Calculated properties

| Compound | Space group | Functional | Remark | Ratio of bulk to shear moduli (K/G) | Speed of longitudinal sound waves [km/s] | Transverse sound velocity [km/s] | Average speed of sound [km/s] | Debye temperature [K] | Minimum lattice thermal conductivity κ_min [W/m-K] |
|---|---|---|---|---|---|---|---|---|---|
| ScVCo2Sb2 | Pmn21 | r2SCAN meta-GGA | - | 1.77 | 5.71 | 3.24 | 3.60 | 416 | 1.0 |
| TcLiKCl6 | No. 163 | r2SCAN+rVV10 | - | 2.22 | 3.41 | 1.81 | 2.02 | 202 | 0.44 |
| RbAg2IBr2 | P21/m | r2SCAN+rVV10 | - | 2.32 | 2.11 | 1.10 | 1.23 | 116 | 0.24 |
| Sr2CoSe3O9 | No. 2 | r2SCAN+U | - | 1.98 | 4.19 | 2.30 | 2.57 | 309 | 0.80 |
| GaAuZr4 | No. 124 | r2SCAN meta-GGA | metallic, and in good metals electrons carry most of the heat | 3.42 | 4.43 | 2.03 | 2.29 | 248 | 0.63 |
| Co2Sc2Si | No. 71 | r2SCAN meta-GGA | metallic, and in good metals electrons carry most of the heat | 2.21 | 6.22 | 3.31 | 3.70 | 443 | 1.2 |
| Al5AuRh4 | No. 123 | r2SCAN meta-GGA | metallic, and in good metals electrons carry most of the heat | 2.18 | 5.92 | 3.16 | 3.53 | 438 | 1.2 |
| ZnAg6Sr2 | No. 164 | r2SCAN meta-GGA | metallic, and in good metals electrons carry most of the heat | 4.32 | 3.23 | 1.36 | 1.54 | 163 | 0.42 |
| NdBC | No. 19 | r2SCAN meta-GGA | metallic, and in good metals electrons carry most of the heat | 1.81 | 5.61 | 3.16 | 3.52 | 428 | 1.1 |
| Ca2MnWN4 | Pmn21 | r2SCAN meta-GGA | - | 5.03 | 5.01 | 1.99 | 2.25 | 270 | 0.81 |
| ScBa2P2 | No. 72 | r2SCAN+rVV10 | metallic, and in good metals electrons carry most of the heat | 2.51 | 4.10 | 2.09 | 2.34 | 224 | 0.48 |
| NiV5(PO4)6 | P1 | r2SCAN+U | - | 3.37 | 7.59 | 3.50 | 3.94 | 515 | 1.6 |